Computed values

PBEsol gives TaSiAs (P4/nmm) a lowest optical phonon at the zone centre (negative if imaginary) of 93.70 cm⁻¹, a mean linear thermal expansion coefficient at 300 K of 7.045 10⁻⁶/K, a thermal expansion coefficient across the c axis at 300 K of 7.206 10⁻⁶/K, a thermal expansion coefficient along the c axis at 300 K of 6.724 10⁻⁶/K, a mean Grüneisen parameter at 300 K of 1.567 and a heat capacity at constant pressure at 300 K of 67.92 J/(mol K).

r²SCAN+rVV10 predicts that CsGdCdSe3 (Cmcm) has an isochoric heat capacity (50 K) of 75.0 J/(mol K), an isochoric heat capacity (100 K) of 119.4 J/(mol K), an isochoric heat capacity (200 K) of 140.4 J/(mol K), an isochoric heat capacity (298 K) of 145.2 J/(mol K), an isochoric heat capacity (600 K) of 148.8 J/(mol K) and an isochoric heat capacity (1000 K) of 149.4 J/(mol K).

PBEsol+DMFT gives a V₅Mo₇(100) slab (C2/m) (film thickness 6.5 Å) an electronic heat capacity coefficient γ of 45.44 mJ/(mol K²).

r2SCAN predicts that Hf6MnTe2 (P-62m) has an energy above hull of 35 meV/atom, a cohesive energy of 5.49 eV/atom, a states at Fermi level of 0.49 per eV per atom, an unenhanced Sommerfeld coefficient of 10.44 mJ/(mol K²), a density of 12.34 g/cm³ and a formation energy with spin-orbit coupling of -0.383 eV/atom.

PBEsol gives HfGe3O8 (Cmmm) a lowest optical phonon at the zone centre (negative if imaginary) of 79.82 cm⁻¹, a mean linear thermal expansion coefficient at 300 K of 4.399 10⁻⁶/K, a mean Grüneisen parameter at 300 K of 0.978, a heat capacity at constant pressure at 300 K of 219.2 J/(mol K) and an entropy at 298.15 K of 198.2 J/(mol K).

r2SCAN predicts that Zn₅Ga₂ (Ibam) has an energy above hull of 80 meV/atom, a cohesive energy of 1.78 eV/atom, a states at Fermi level of 0.27 per eV per atom, an unenhanced Sommerfeld coefficient of 4.48 mJ/(mol K²) and a density of 6.95 g/cm³.

PBEsol+DMFT gives Ni₅Co₂Sn (I4/mmm) (at a pressure of 5 GPa) an electronic heat capacity coefficient γ of 123.60 mJ/(mol K²).

r²SCAN, harmonic, at constant volume gives CaZn₂N₂ (P-3m1) a harmonic heat capacity at 298 K by r2SCAN of 104.0 J/(mol K).